Computed values

| crystal | symmetry | case | method | remark | result | lab value |
|---|---|---|---|---|---|---|
| AsPtSr | P63/mmc, hexagonal | - | r2SCAN+rVV10, harmonic, at constant volume | - | r2SCAN harmonic phonon heat capacity at 298 K 72.3 J/(mol K) | - |
| amorphous Si66C8N26 (2.588 g/cc) | - | - | r2SCAN+rVV10 | a learned potential made the glass | vibrational entropy at 300 K 1.77 k_B per atom; vibrational zero-point energy 85.2 meV per atom | - |
| ScInN2 | P-3m1 | - | PET-OMAD-S (machine-learned potential) | - | lowest Γ-point phonon frequency excluding acoustic modes (imaginary reported as negative) 77.51 1/cm; mean coefficient of linear thermal expansion at T = 300 K 10.31 ×10⁻⁶ K⁻¹; mean Gruneisen parameter ⟨γ⟩ (300 K) 2.039; heat capacity at constant pressure (300 K) 82.56 J/(mol K); entropy at 298.15 K 83.68 J/(mol K) | - |
| Ga3HoRu | Pm-3m, cubic | - | DFT-r2SCAN | - | convex hull distance ΔE_hull 0.0 meV per atom; total DOS at the Fermi energy 0.32 per eV per atom; bare Sommerfeld coefficient 3.80 mJ/(mol K²); crystal density 9.21 g/cm^3 | - |
| CuMnZrS4 | Imma | - | DFT-r2SCAN | - | CV at 50 K 42.0 J/(mol K); CV at 100 K 97.3 J/(mol K); CV at 200 K 145.6 J/(mol K); CV at 298 K 160.3 J/(mol K); CV at 600 K 170.8 J/(mol K); CV at 1000 K 172.9 J/(mol K) | - |
| Ti3SiO | Cmcm | (110) surface, 6.0 Å film | PBEsol+DMFT | - | electronic specific-heat coefficient γ 12.760 mJ/(mol K²) | - |
| Hf3PdRu2 | P4/mmm, tetragonal | - | DFT-r2SCAN | - | convex hull distance ΔE_hull 46 meV per atom; E_coh 6.72 eV per atom; total DOS at the Fermi energy 0.61 per eV per atom; bare Sommerfeld coefficient 8.64 mJ/(mol K²); crystal density 13.5 g/cm^3; formation energy with SOC -0.765 eV per atom | - |
| rhombohedral BaTiO3 | R3m | at 16 GPa | PET-OMAD-S (machine-learned potential) | - | lowest Γ-point phonon frequency excluding acoustic modes (imaginary reported as negative) 145.7 1/cm; mean coefficient of linear thermal expansion at T = 300 K 9.073 ×10⁻⁶ K⁻¹; mean Gruneisen parameter ⟨γ⟩ (300 K) 2.320; heat capacity at constant pressure (300 K) 100.15 J/(mol K); entropy at 298.15 K 97.35 J/(mol K) | BaTiO3 (P4mm) at ambient pressure: linear thermal expansion coefficient = 6 10⁻⁶/K (273 to 323 K), heat capacity = 24.49 cal/(mol K) (298 K), standard entropy = 25.8 cal/(mol K) (298 K); BaTiO3 (tetragonal perovskite, P4mm) at ambient pressure: Grüneisen parameter = 1 (293 K) |
| alpha-titanium (Ti) | - | - | DFT-r2SCAN | - | mean coefficient of linear thermal expansion at T = 300 K 7.153 ×10⁻⁶ K⁻¹; mean Gruneisen parameter ⟨γ⟩ (300 K) 1.098; heat capacity at constant pressure (300 K) 24.09 J/(mol K); entropy at 298.15 K 30.62 J/(mol K) | linear thermal expansion coefficient = 8.4 10⁻⁶/K (hcp, 298 K), Grüneisen parameter = 1.09, heat capacity = 25 J/(mol K) (at STP), standard entropy = 30.63 J/(mol K) (298.15 K) |
| SrCaRu2Si2 | P4mm | - | DFT-r2SCAN | - | convex hull distance ΔE_hull 8 meV per atom; E_coh 4.98 eV per atom; total DOS at the Fermi energy 0.32 per eV per atom; bare Sommerfeld coefficient 4.50 mJ/(mol K²); crystal density 4.98 g/cm^3 | - |
| LaNiRhSb2 | P4/nmm, tetragonal | - | DFT-r2SCAN | - | convex hull distance ΔE_hull 0.0 meV per atom; E_coh 4.67 eV per atom; total DOS at the Fermi energy 0.38 per eV per atom; bare Sommerfeld coefficient 4.50 mJ/(mol K²); crystal density 8.65 g/cm^3; formation energy with SOC -0.839 eV per atom | - |
| amorphous Hf59Zr35Ba6 oxide | - | - | r2SCAN+rVV10 | a learned potential made the glass | vibrational entropy at 300 K 2.44 k_B per atom; vibrational zero-point energy 66.6 meV per atom | - |